crystal, symmetry, system, theory, remark, result, experiment
Cr2AsP, Pmmn, "double counting: fixed, kelvin: 600", PBEsol+DMFT at 600 K with a fixed double counting, -, "proportion of states on the magnetic ions at the poorer edge of the DMFT band gap, defined as 0 if the gap is absent or set by a broad band 0.00 %", -
Rh3UB, Pm-3m, -, r²SCAN, -, site-projected magnetic moment of U 2.08 μB; site-projected magnetic moment of Rh -0.06 μB, -
ScCuAl4Ge2, R-3m, -, GGA-PBEsol, without LO-TO splitting, ω_max(Γ) 316 cm-1, -
chromium(III) sulfide, P-1, -, r²SCAN, -, formation energy relative to the convex hull 16 meV per atom; cohesion energy 4.20 eV atom⁻¹; D_calc 3.90 g/cm3, "Cr2S3 (phase not stated): cohesive energy 4.05 eV per atom (heats of formation); Cr2S3 (rhombohedral, R-3): density 3.77 g/cm³"